Simulation summary

Cu$_{2}$SiO$_{4}$ (No. 122), (001) in-plane biaxial strain of +1.6% / HSE03 / largest spin moment on one atom 0.801 μB / energy relative to the unstrained cell 3.290 meV/atom / mean in-plane stress, positive in tension 2.962 GPa
Li₂MnSnSe₄ (I4̄, no. 82) / RS-DDH / largest spin moment on one atom 4.512 μB
WHfMn$_{2}$O$_{8}$ (No. 65), (010)-oriented surface, t$_{film}$ = 7.0 Å / HSEsol (remark: not the ground state) / largest spin moment on one atom 3.498 μB
Ta$_{2}$Mn$_{2}$O$_{7}$ (No. 12) / MVS (remark: not the ground state) / largest spin moment on one atom 4.558 μB
Ba3NiGe2O8 (P-3m1) / r²SCAN / largest spin moment on one atom 1.725 μB
CsMnBiCl6 (P312), (11-20) surface, 10.2 Å film / HSE / largest spin moment on one atom 4.589 μB
Mo$_{2}$Bi$_{2}$O$_{7}$ (No. 227) / GGA-PBEsol / largest spin moment on one atom 1.598 μB
DyRuAsO (P4/nmm), (100) surface, 4.0 Å film / r²SCAN (remark: doubtful: the result may have an error that comes from the set-up or the analysis) / largest spin moment on one atom 4.809 μB
InCuSrS$_{3}$ (No. 63), $\mathrm{As_{S}}$ (6-fold site), sublattice concentration 1/18 / r²SCAN / largest spin moment on one atom 0.154 μB
CrCaF$_{6}$ (No. 148) / r²SCAN / largest spin moment on one atom 1.724 μB
CsScMnI6 (P312), +1.5% biaxial strain in the (0001) plane / HSE / largest spin moment on one atom 4.521 μB
Rb2Ag3CrO4 (Ibam) / PBE+U / largest spin moment on one atom 2.030 μB
C$_{10}$H$_{22}$MnN$_{4}$O$_{16}$P$_{4}$ (No. 2), under an applied pressure of 7.5 GPa / vdW-DF-C09 / largest spin moment on one atom 4.450 μB
Rb3MnCl5 (I4/mcm), on the lattice of Cs3MnCl5 / HSE / largest spin moment on one atom 4.484 μB
FeSb$_{2}$O$_{6}$ (No. 136), (100)-oriented surface, t$_{film}$ = 7.0 Å / HISS (remark: doubtful: the result may have an error that comes from the set-up or the analysis) / largest spin moment on one atom 3.725 μB
MnSiO$_{3}$ (No. 51), in the CuSiO$_{3}$ lattice / PBEsol+SOC / largest spin moment on one atom 4.417 μB / largest orbital moment on one atom, in size 0.000 μB